| Crystal | Symmetry | System | Theory | Share of the lattice thermal conductivity that is tunnelling between modes at 300 K by the Boltzmann equation in a learned potential [%] | Share of the heat-carrying phonons' scattering that is by four-phonon collisions at 300 K by the Boltzmann equation in a learned potential [%] | Free path beyond which half of the heat is carried at 300 K by the Boltzmann equation in a learned potential [nm] |
|---|---|---|---|---|---|---|
| Sr3NiC6 | P63/m | temperature: 300 | Boltzmann equation in PET-OMat, on a structure that the potential relaxed and DFT didn't | 10 | 26 | 29.8 |
| ZnSi3P4 | P2/m | temperature: 300 | Boltzmann equation in PET-MAD, on a structure that the potential relaxed and DFT didn't | 1 | 6 | 151.3 |
| Sc2Be3P4 | P63mc | temperature: 300 | Boltzmann equation in PET-MAD, on a structure that the potential relaxed and DFT didn't | 2 | 8 | 25.6 |
| K2CdO2 | Pbcn | temperature: 300 | Boltzmann equation in PET-MAD, on a structure that the potential relaxed and DFT didn't | 16 | 9 | 16.0 |